When Cs2Pt3O8 in C2/m is calculated with r²SCAN, the convex hull distance ΔE_hull is 0.0 meV per atom, the E_coh per atom is 4.05 eV/atom, the density of states at the Fermi level is 0.10 per eV per atom, the unenhanced Sommerfeld coefficient γ is 3.0 mJ/(mol K²), the calculated density is 7.24 g/cm³ and the formation energy E_f calculated with spin–orbit coupling (SOC) is -0.911 eV/atom. When Cr1 Fe1 Mn2 N1 in P4/mmm is calculated with r²SCAN, the convex hull distance ΔE_hull is 136 meV per atom, the E_coh per atom is 4.09 eV/atom, the density of states at the Fermi level is 0.65 per eV per atom, the unenhanced Sommerfeld coefficient γ is 7.65 mJ/(mol K²) and the calculated density is 6.38 g/cm³. When Ti3Au in Cmcm is calculated with PBEsol+DMFT, the Sommerfeld coefficient γ is 10.348 mJ/(mol K²). We ran PBEsol+DMFT on Ni2 Se1 in Cmcm (+1% uniaxial strain parallel to [001]) and found that its Sommerfeld coefficient γ is 12.837 mJ/(mol K²). When Au10 Sr1 Zn2 in Fmmm is calculated with r²SCAN, harmonic, at constant volume, the C_V(298 K) from r2SCAN harmonic phonons is 318 J/(mol K). When Co2 Cu3 Pt1 in P-6m2 is calculated with PBEsol+DMFT, the Sommerfeld coefficient γ is 116.70 mJ/(mol K²). When Cu1 Li2 S4 U1 in P2/m is calculated with r²SCAN, the convex hull distance ΔE_hull is 73 meV per atom, the E_coh per atom is 4.33 eV/atom, the density of states at the Fermi level is 0.33 per eV per atom, the unenhanced Sommerfeld coefficient γ is 6.16 mJ/(mol K²), the calculated density is 4.99 g/cm³ and the formation energy E_f calculated with spin–orbit coupling (SOC) is -1.294 eV/atom. We ran PBEsol+DMFT on Fe1 Ir8 in I4/mmm and found that its Sommerfeld coefficient γ is 27.720 mJ/(mol K²). When Pd2 Te1 in Pnma is calculated with r²SCAN, the convex hull distance ΔE_hull is 30 meV per atom, the E_coh per atom is 3.80 eV/atom, the density of states at the Fermi level is 0.49 per eV per atom, the unenhanced Sommerfeld coefficient γ is 3.45 mJ/(mol K²), the calculated density is 9.89 g/cm³ and the formation energy E_f calculated with spin–orbit coupling (SOC) is -0.300 eV/atom. We ran r²SCAN on As1 Cu1 S1 Si1 in R3m and found that its 50 K vibrational entropy is 10.8 J/(mol K), its 100 K vibrational entropy is 34.4 J/(mol K), its 200 K vibrational entropy is 78.4 J/(mol K), its 298 K vibrational entropy is 111.6 J/(mol K), its 600 K vibrational entropy is 176.4 J/(mol K) and its 1000 K vibrational entropy is 226.4 J/(mol K). We ran PET-OMAD-S (machine-learned potential) on Mo1 Si1 Zr1 in Pnma and found that its lowest zone-center optical phonon frequency (negative if imaginary) is 134.4 cm⁻¹, its average linear thermal expansion coefficient at 300 K is 6.705 ppm/K, its thermodynamic Grüneisen parameter γ_th at 300 K is 1.529, its C_p(300 K) is 67.17 J/(mol K) and its S at 298.15 K is 75.57 J/(mol K). We ran PBEsol+DMFT on Cu2STe in P-4m2 (+1.6% biaxial strain in the (100) plane) and found that its Sommerfeld coefficient γ is 5.296 mJ/(mol K²). When Al1 O4 Si1 Tl1 in Pnma is calculated with r²SCAN, the constant-volume heat capacity at 50 K is 36.4 J/(mol K), the constant-volume heat capacity at 100 K is 60.2 J/(mol K), the constant-volume heat capacity at 200 K is 96.6 J/(mol K), the constant-volume heat capacity at 298 K is 119.7 J/(mol K), the constant-volume heat capacity at 600 K is 153.3 J/(mol K) and the constant-volume heat capacity at 1000 K is 165.9 J/(mol K). When Ag1 Ba1 S3 Sc1 in P2_1/m is calculated with r²SCAN, the constant-volume heat capacity at 50 K is 46.2 J/(mol K), the constant-volume heat capacity at 100 K is 93.0 J/(mol K), the constant-volume heat capacity at 200 K is 129.6 J/(mol K), the constant-volume heat capacity at 298 K is 139.8 J/(mol K), the constant-volume heat capacity at 600 K is 147.0 J/(mol K) and the constant-volume heat capacity at 1000 K is 148.8 J/(mol K). We ran r²SCAN+rVV10 on Ag1 P2 S6 Sc1 in P-31c and found that its 50 K vibrational entropy is 42 J/(mol K), its 100 K vibrational entropy is 102 J/(mol K), its 200 K vibrational entropy is 207 J/(mol K), its 298 K vibrational entropy is 287 J/(mol K), its 600 K vibrational entropy is 447 J/(mol K) and its 1000 K vibrational entropy is 571 J/(mol K). When molybdenum-yttrium-titanium amorphous alloy (60 at.% Mo, 24 at.% Y and 16 at.% Ti) is calculated with r²SCAN (remark: a learned potential made the glass), the density of states at the Fermi level is 0.95 per eV per atom and the Sommerfeld constant from the bare density of states is 2.8 ×10⁻⁴ k_B/K per atom. When La8SnSb3Te4 in R-3m is calculated with r²SCAN+rVV10, the convex hull distance ΔE_hull is 2 meV per atom, the E_coh per atom is 5.14 eV/atom, the density of states at the Fermi level is 0.42 per eV per atom, the unenhanced Sommerfeld coefficient γ is 15.8 mJ/(mol K²), the calculated density is 6.33 g/cm³ and the formation energy E_f calculated with spin–orbit coupling (SOC) is -1.658 eV/atom. When SrMg4Ge2 in P42/mnm is calculated with r²SCAN, the convex hull distance ΔE_hull is 34 meV per atom, the E_coh per atom is 2.73 eV/atom, the density of states at the Fermi level is 0.33 per eV per atom, the unenhanced Sommerfeld coefficient γ is 5.46 mJ/(mol K²) and the calculated density is 3.41 g/cm³. We ran r²SCAN+DMFT at 600 K with a fixed double counting on Pd1 Tl2 in I4/mcm and found that its minimum of the magnetic-ion character at the VBM and at the CBM (DMFT, 0 if gapless or if the gap is set by a wide band) is 0.00 % and its electronic heat capacity coefficient by DMFT is 2.85 mJ/(mol K²). When La6Mg2CoNi in I4/m is calculated with r²SCAN, the convex hull distance ΔE_hull is 80 meV per atom, the E_coh per atom is 3.70 eV/atom, the density of states at the Fermi level is 1.25 per eV per atom, the unenhanced Sommerfeld coefficient γ is 29.5 mJ/(mol K²) and the calculated density is 5.15 g/cm³. When Cu3Au-type ScIr3 is calculated with r²SCAN, the 50 K vibrational entropy is 15.2 J/(mol K), the 100 K vibrational entropy is 51.2 J/(mol K), the 200 K vibrational entropy is 106.8 J/(mol K), the 298 K vibrational entropy is 143.6 J/(mol K), the 600 K vibrational entropy is 211.6 J/(mol K) and the 1000 K vibrational entropy is 262.4 J/(mol K). We ran r²SCAN on C3 In3 Ta4 Y2 in C2/c and found that its convex hull distance ΔE_hull is 92 meV per atom, its E_coh per atom is 6.43 eV/atom, its density of states at the Fermi level is 0.39 per eV per atom, its unenhanced Sommerfeld coefficient γ is 11.2 mJ/(mol K²), its calculated density is 10.25 g/cm³ and its formation energy E_f calculated with spin–orbit coupling (SOC) is -0.590 eV/atom. We ran PBEsol+DMFT on Fe2WCSn in P4/mmm (-1% biaxial strain in the (001) plane) and found that its Sommerfeld coefficient γ is 95.30 mJ/(mol K²). We ran r²SCAN on Ge2 Pd3 Rh1 in Pmc2_1 and found that its convex hull distance ΔE_hull is 17 meV per atom, its E_coh per atom is 4.75 eV/atom, its density of states at the Fermi level is 0.26 per eV per atom, its unenhanced Sommerfeld coefficient γ is 3.66 mJ/(mol K²) and its calculated density is 10.66 g/cm³.